Computed values

| crystal | symmetry | method | remark | result |
|---|---|---|---|---|
| InPuOTe2 | P4/nmm | r2SCAN+rVV10 | - | cell volume 261.1 Å³; number of formula units Z 2; volume per atom 26.11 Å³ |
| BaHo₂O₄ | Pnma, no. 62 | DFT (r2SCAN) | - | cell volume 428.7 Å³; number of formula units Z 4; volume per atom 15.31 Å³ |
| Mg5Ta3N8 | R-3m | DFT (r2SCAN) | - | cell volume (hexagonal axes) 495.8 Å³; number of atoms in the cell 48; volume per atom 10.33 Å³ |
| Pd₂PBr | P-6m2, no. 187 | rev-vdW-DF2 | doubtful | cell volume (Z = 3) 256.2 Å³; volume per atom 21.35 Å³ |